Crystal	Symmetry	Functional	Total spin moment [μB per formula unit]
AgCu(NO2)2	C2/m	DFT-r2SCAN	0.00
ZrTi2In	P4/mmm, no. 123	DFT-r2SCAN	0.00